{"formula": "Hf2Pd on Ge(111)", "xc": "r²SCAN", "areal energy density of the interface [J/m²]": 0.13}
{"formula": "Hg2CrTa2S6", "sg": "C2/m, No. 12", "xc": "r2SCAN+rVV10", "minimum chromium–sulfur bond distance d_min [Å]": 2.40, "minimum tantalum–sulfur bond distance d_min [Å]": 2.45, "nearest-neighbour spacing d(Hg–Hg) [Å]": 3.28}
{"formula": "Sc5Ni2", "sg": "Ibam, No. 72", "xc": "r²SCAN", "principal EFG component Vzz at the Ni site [×10²¹ V/m²]": 5.20, "EFG asymmetry (Ni)": 0.19, "absolute value of eQV_zz/h at the nickel nucleus [MHz]": 20.4, "max. NQR freq. (Ni) [MHz]": 10.3}
{"formula": "CoTaO4", "sg": "C2/m, No. 12", "xc": "r2SCAN+U", "absolute value of eQV_zz/h at the tantalum nucleus [MHz]": 627, "max. NQR freq. (Ta) [MHz]": 126}
{"formula": "HoRhGe", "sg": "Pnma, No. 62", "xc": "r²SCAN", "V/N [Å³/atom]": 18.4}
{"formula": "Ti0.5Mn0.5B2", "sg": "P6/mmm", "case": "random alloy", "xc": "r²SCAN", "mean absolute spin magnetic moment within Mn atomic spheres [μ_B]": 2.97, "mean absolute spin magnetic moment within Ti atomic spheres [μ_B]": 0.05}
{"formula": "C16H12Ca3N2O16", "sg": "P-1, No. 2", "xc": "r2SCAN+rVV10", "m*h (14° off [110]) [m_e]": 4.0, "m*h (26° off [1−10]) [m_e]": 12, "hole effective mass at 15 degrees from the direction perpendicular to the ab plane [m_e]": 19}
{"formula": "Y2VO5", "sg": "C2/c, No. 15", "case": "Y 3d5/2 core level", "xc": "r2SCAN+U", "core-level-to-VBM binding energy difference [eV]": 157.56}
{"formula": "Co5RhPt6", "sg": "Immm, No. 71", "xc": "r²SCAN", "magnetization [T]": 0.97, "P(EF) [%]": -31}
{"formula": "Ca2Pt3AlSi4", "sg": "C222, No. 21", "case": "Ni_Pt (4-fold site), 1 of 9 replaced", "xc": "r²SCAN", "remark": "doubtful: it includes the strain energy of another functional's geometry", "substitution energy [eV]": 1.24}
{"formula": "R-3m RbErO2(0001) on P42/mnm SnO2(101)", "xc": "r2SCAN+rVV10", "W_sep [J/m²]": 0.623, "shortest nearest-neighbor distance across the interface [Å]": 2.97, "interface dipole (ID) [eV]": -4.10}
{"formula": "Ca2ZrSnO6", "sg": "R3, No. 146", "xc": "r2SCAN shifted to the HSE06 gap", "RI at 589 nm (polarization ⊥ c)": 1.96, "real part of the refractive index for E ∥ c at 589 nm": 1.93}
{"formula": "FeSi", "sg": "P63/mmc, No. 194", "xc": "GGA-PBEsol", "V/N [Å³/atom]": 14.9}
{"formula": "MgGeP2(001) on Si(100), lattice match 3", "xc": "r2SCAN+rVV10 with HSE06 band edges", "remark": "this method missed its lab check", "valence band offset (MgGeP2 relative to Si) [eV]": -0.23, "conduction band offset (MgGeP2 relative to Si) [eV]": 0.74}
{"formula": "Zr5AlSn3", "sg": "P63/mcm", "xc": "r²SCAN", "G [GPa]": 73, "E [GPa]": 181}
{"formula": "SnS2(0001) grown on Xe(111)", "xc": "r2SCAN+rVV10", "W_sep [J/m²]": 0.140, "shortest nearest-neighbor distance across the interface [Å]": 3.89, "interface dipole (ID) [eV]": 0.0665}
{"formula": "La3Al2Si2", "sg": "C2/m, No. 12", "xc": "r²SCAN", "ε2^inter(0.5 eV)": 45, "ε2^inter(0.75 eV)": 41, "ε2^inter(1 eV)": 27, "ε2^inter(1.25 eV)": 24, "ε2^inter(1.5 eV)": 22, "ε2^inter(2 eV)": 19}
{"formula": "Ba2NpZrO6", "sg": "C2/m, No. 12", "xc": "r²SCAN", "minimum zirconium–oxygen bond distance d_min [Å]": 2.11, "minimum neptunium–oxygen bond distance d_min [Å]": 2.24, "minimum barium–oxygen bond distance d_min [Å]": 2.72}
{"formula": "Ag2O3", "sg": "Fdd2, No. 43", "case": "V_O, site multiplicity 16, Wyckoff letter b, coordinates 0.02, 0.33, 0.12", "xc": "HSE06", "(2+/+) double donor level above the valence band [eV]": 0.72, "(2+/+) double donor level below the conduction band [eV]": 1.03}
{"formula": "CoFCl", "sg": "P21/m, No. 11", "xc": "LDA+U", "maximum site-projected spin moment [μ_B]": 2.509}
{"formula": "Y5Cu4Al (110)", "sg": "P4/mmm, No. 123", "case": "9.7 Å thick film", "xc": "vdW-DF3-opt2", "remark": "doubtful: it includes the strain energy of another functional's geometry", "surface energy γ [J/m²]": 1.27}
{"formula": "La2Re2O7", "sg": "Fd-3m", "xc": "r²SCAN", "ΔHf [eV/atom]": -2.57}
{"formula": "Cs2KIrH6", "sg": "Fm-3m, No. 225", "xc": "HSE06", "remark": "doubtful", "hole effective mass mh* harmonically averaged over directions [m_e]": 8.624}
{"formula": "Ba2HfSe2S2", "sg": "I4/mmm, No. 139", "case": "K_Ba", "xc": "HSE06", "remark": "further charges may be stable", "acceptor ionization energy (0/−) [eV]": 0.03, "(0/−) acceptor level below the conduction band [eV]": 1.37}